| Compound | Symmetry | Case | Method | Remark | Result |
|---|---|---|---|---|---|
| orthorhombic Ba$_2$GeSe$_4$ | Ama2 | biaxially strained by -2.4% in the (001) plane | r2SCAN | - | ΔE vs. the undeformed cell 5.128 meV per atom; average in-plane normal stress (+ tensile, − compressive) -1.074 GPa |
| monoclinic Mg$_2$Hf$_2$Pt$_4$SbAs$_3$ | C2 | (001) plane strained biaxially by -2.4%, remaining dimensions unchanged | PBEsol | - | ΔE vs. the undeformed cell 21.64 meV per atom; average in-plane normal stress (+ tensile, − compressive) -7.766 GPa |
| tetragonal Ba$_2$V$_2$Se$_2$OF$_2$ | I4/mmm | +1.5% [100] uniaxial strain, lateral dimensions fixed | SevenNet-0 (machine-learned potential) | not the ground state | ΔE vs. the undeformed cell 1.144 meV per atom; applied uniaxial stress (σ > 0 for tension) 1.188 GPa |
| hexagonal HgO | - | biaxially strained by +1.5% in the (10-10) plane | vdW-DF-C09 | - | ΔE vs. the undeformed cell 1.911 meV per atom; average in-plane normal stress (+ tensile, − compressive) 1.371 GPa |
| rocksalt ZnO | Fm-3m | uniaxial strain ∥ [111]: -0.5% | PET-OMat-S (machine-learned potential) | - | ΔE vs. the undeformed cell 0.174 meV per atom; applied uniaxial stress (σ > 0 for tension) -1.048 GPa |
| A15 Mo$_3$Sn | - | biaxially strained by -0.8% in the (110) plane | PET-MAD-S 1.6 (machine-learned potential) | - | ΔE vs. the undeformed cell 2.436 meV per atom; average in-plane normal stress (+ tensile, − compressive) -2.962 GPa |
| Ga2AlN2P | Imm2 | +0.5% biaxial strain in the (100) plane | r2SCAN | - | ΔE vs. the undeformed cell 0.682 meV per atom; average in-plane normal stress (+ tensile, − compressive) 1.690 GPa |
| Mo3CAs | Cmcm | +1% biaxial strain in the (001) plane | MACE-MPA-0 (machine-learned potential) | - | ΔE vs. the undeformed cell 2.266 meV per atom; average in-plane normal stress (+ tensile, − compressive) 2.603 GPa |
| hexagonal Cu$_3$Sn | P6$_3$/mmc | biaxially strained by -2.4% in the (11-20) plane | r2SCAN | - | ΔE vs. the undeformed cell 8.893 meV per atom; average in-plane normal stress (+ tensile, − compressive) -4.359 GPa |
| orthorhombic Sc$_8$BiSbTe$_6$ | Fmm2 | uniaxial strain ∥ [010]: +1% | SevenNet-0 (machine-learned potential) | - | ΔE vs. the undeformed cell 0.471 meV per atom; applied uniaxial stress (σ > 0 for tension) 0.588 GPa |
| zincblende HgSe | F-43m | uniaxial strain ∥ [111]: -1.5% | N12 | - | ΔE vs. the undeformed cell 1.231 meV per atom; applied uniaxial stress (σ > 0 for tension) -0.850 GPa |
| orthorhombic InGaAsSb | Pmm2 | uniaxial strain ∥ [100]: -3% | PBEsol | - | ΔE vs. the undeformed cell 5.526 meV per atom; applied uniaxial stress (σ > 0 for tension) -2.130 GPa |